## cubic spinel zinc germanate
r²SCAN results
stiffness coefficient c11: 267 GPa
stiffness coefficient c12: 158 GPa
stiffness coefficient c44: 92.7 GPa

## Al3AgLa [No. 63]
r²SCAN results
stiffness coefficient c11: 115 GPa
stiffness coefficient c12: 77.3 GPa
stiffness coefficient c13: 62.2 GPa
stiffness coefficient c22: 114 GPa
stiffness coefficient c23: 47.4 GPa
stiffness coefficient c33: 127 GPa

## C12H12CdCl2N2 [No. 15]
r2SCAN+rVV10 results
stiffness coefficient c11: 22.1 GPa
stiffness coefficient c12: 8.3 GPa
stiffness coefficient c13: 13.4 GPa
stiffness coefficient c22: 37.3 GPa
stiffness coefficient c23: 9.4 GPa
stiffness coefficient c33: 21.1 GPa

## Pd2Ni [No. 12]
r²SCAN results
stiffness coefficient c46: 16.7 GPa

## C10H8ClN3O2 [P-1]
r2SCAN+rVV10 results
stiffness coefficient c44: 8.0 GPa
stiffness coefficient c55: 9.6 GPa
stiffness coefficient c66: 4.0 GPa
stiffness coefficient c14: -1.1 GPa
stiffness coefficient c15: -1.9 GPa
stiffness coefficient c16: -0.1 GPa

## K2Sn(OH)6 (potassium stannate trihydrate) [No. 148]
r²SCAN results
stiffness coefficient c15: -3.4 GPa

## ZrMo2O8 [C2/c]
r²SCAN results
stiffness coefficient c11: 194 GPa
stiffness coefficient c12: 101 GPa
stiffness coefficient c13: 92.3 GPa
stiffness coefficient c22: 119 GPa
stiffness coefficient c23: 53.5 GPa
stiffness coefficient c33: 194 GPa

## Hf3Pd2Al4 [C2/m]
r²SCAN results
stiffness coefficient c46: 2.0 GPa

## Al2ErGe2 [No. 164]
r²SCAN results
stiffness coefficient c11: 123 GPa
stiffness coefficient c12: 58.0 GPa
stiffness coefficient c13: 55.1 GPa
stiffness coefficient c33: 139 GPa
stiffness coefficient c44: 59.4 GPa
stiffness coefficient c14: 17.0 GPa

## CoY4B14 [No. 128]
r²SCAN results
stiffness coefficient c11: 454 GPa
stiffness coefficient c12: 86.6 GPa
stiffness coefficient c13: 57.4 GPa
stiffness coefficient c33: 407 GPa
stiffness coefficient c44: 147 GPa
stiffness coefficient c66: 156 GPa

## RbBS3 [No. 14]
r²SCAN results
stiffness coefficient c44: 8.5 GPa
stiffness coefficient c55: 10.4 GPa
stiffness coefficient c66: 12.7 GPa
stiffness coefficient c15: -1.0 GPa
stiffness coefficient c25: 1.3 GPa
stiffness coefficient c35: -17.8 GPa

## RuMo2S4 [P-1]
r²SCAN results
stiffness coefficient c45: 0.1 GPa
stiffness coefficient c46: -1.2 GPa
stiffness coefficient c56: -1.4 GPa